Calculated properties

With r²SCAN+D4, we obtain for TeF4 (space group P212121) a bulk modulus of 14 GPa. Calculations on MnNi5Sb (space group P4/mmm) with r2SCAN yield a bare conduction-electron plasma energy Ep of 3.98 eV, a lowest unscreened intraband plasma energy over electric-field directions of 3.90 eV, a first (lowest) plasmon energy of 13.18 eV, a plasmonic FOM (−Re ε/Im ε) at 633 nm of 0.47, an absorptance averaged over the solar spectrum in the opaque limit of 34 % and a luminous transmittance of a 10 nm thick film of 20 %. With r2SCAN, we obtain for Cu3GaS4 (space group I-42m) a DOS-weighted average of E − EF over occupied S 3p states of -3.67 eV. Calculations on Rb2TbYS4 (space group P2/m) with HSE06 (remark: 4f levels left out) yield a calculated smallest valence-to-conduction band separation at the same k-point of 3.21 eV. With r²SCAN+rVV10, we obtain for Sr2TeCl2 (space group R-3m) an electron effective mass m* of 0.57 mₑ. Calculations on Te3Se (space group Im-3m) with r²SCAN+rVV10 yield a volume-normalized absorption cross section of a small nanosphere in water (400–700 nm) of 2.0 μm²/μm³ and a volume-normalized absorption cross section of a small nanosphere in water (700–1350 nm) of 0.31 μm²/μm³. Calculations on a (0001) slab of MnTi4(PO4)6 (space group R-3) (Ti-terminated, with 3 O beneath, from the bulk band edges) with HSE06 yield an E_vac − E_VBM of 9.08 eV. Calculations on RuSn (space group Pm-3m) with WC yield a calculated bandgap of 0.00 eV. Calculations on HoPdZn (space group P-62m) with r2SCAN yield a percent change in lattice parameter a per 1% change in volume of 0.30 and a % change in c per 1% change in cell volume of 0.40. With r2SCAN, we obtain for Mg3ZrRh4 (space group R-3m) a ρλ along the worst axis of 13.1 ×10⁻¹⁶ Ω m². Calculations on Nb2BiS6 (space group C2/m) (under biaxial strain of -1% in the (001) plane) with HSE12s yield a DOS within ~0.2 eV of EF of 0.104 states/eV per atom. Calculations on SrZnO2(001)/InGaO3(0001) with r²SCAN+rVV10 yield an ideal work of separation of 2.36 J m⁻², a minimum distance across the interface d_min of 1.87 Å and an interface dipole potential step ΔV of -1.62 eV. Calculations on SrTl(110)/MoO3(100) with r²SCAN+rVV10 yield a minimum distance across the interface d_min of 2.33 Å and an interface dipole potential step ΔV of -3.50 eV. Calculations on AuAl (space group P213) with WC yield a DOS within ~0.2 eV of EF of 0.191 states/eV per atom. Calculations on CsGdHgSe3 (space group Cmcm) with r²SCAN+rVV10 yield a modulus of the Gd atomic spin moment with SO coupling of 6.96 Bohr magnetons. With r2SCAN, we obtain for MgAg2GeSe4 (space group C2) a strong-absorption onset (α = 10 μm⁻¹) of 1.937 eV, a reflectance at 589 nm of 31.50 %, a real part of the complex refractive index at 589 nm of 3.196, an extinction coefficient at 589 nm of 1.028, a real part of the complex refractive index at 193 nm of 2.405 and an extinction coefficient at 193 nm of 1.787. Calculations on BeAl2SiN4 (space group I-42m) with r2SCAN yield a largest phonon frequency in the Brillouin zone of 1013 1/cm, a frequency of the uppermost LO branch as q → 0 of 1013 1/cm, an arithmetic mean of the phonon frequencies of 574 1/cm, a Debye temperature from the first moment of the phonon density of states of 1101 K, a largest gap in the phonon spectrum of 0 1/cm and a ZPE of 106.7 meV/atom. Calculations on holes in MoO3 (space group P4/nmm) with HSE06 + SOC yield a thermoelectric power (TEP) at 300 K with doping of 1e+18 per cubic centimetre of 650 μV/K, a thermoelectric power (TEP) at 300 K with doping of 1e+19 per cubic centimetre of 452 μV/K, a thermoelectric power (TEP) at 300 K with doping of 1e+20 per cubic centimetre of 253 μV/K and a thermoelectric power (TEP) at 300 K with doping of 1e+21 per cubic centimetre of 70 μV/K. Calculations on Tb5DyN6 (space group C2/m) with r2SCAN yield a hole effective mass along [101] of 0.48 mₑ, a hole effective mass along b of 0.48 mₑ and a hole effective mass along [10−1] of 0.49 mₑ. Calculations on Fe7Co4Ga (space group P-1) with r2SCAN yield an occupation n_3d per Fe atom of 6.7, a DOS-weighted average of E − EF over occupied Fe 3d states of -2.88 eV, an occupation n_3d per Co atom of 7.7, a DOS-weighted average of E − EF over occupied Co 3d states of -2.89 eV, an occupation n_4s per Ga atom of 1.3 and a DOS-weighted average of E − EF over occupied Ga 4s states of -7.85 eV. Calculations on an isolated Mn solute atom in AgAu2 (space group Immm) with r2SCAN (remark: it replaces Ag; with a chemical potential of -0.12 eV for the replaced atom) yield a solution energy relative to the elemental solute of -0.62 eV. Calculations on Fe7(P6TeO24)(PO4)6 (space group P1) with r²SCAN+U yield a cell volume per atom of 12.5 Å^3/atom. Calculations on La2HfRh4Ge3 (space group P-4m2) with r2SCAN yield a calculated bandgap of 0.00 eV. With r²SCAN+rVV10, we obtain for Ba3La3YSe8 (space group R-3m) a formation energy from the elements of -2.29 eV per atom.